DFT results

When BaGeO3 in R-3 is calculated with PET-MAD-S 1.6 (machine-learned potential), the unit cell volume (hexagonal axes, 30 atoms) is 423.2 Å³ and the volume per atom is 14.11 Å³.

When BeZn2MgTe4 in I-4 is calculated with HSEsol, the unit cell volume (Z = 2) is 440.2 Å³.

We ran PBEsol on PuF3 in P6_3/m and found that its unit cell volume is 120.1 Å³ and its number of formula units Z is 2.

We ran HSE06 on Fe4MnPdPt4Ni2 in P4mm and found that its volume of the conventional unit cell is 166.0 Å³ and its number of formula units Z is 1.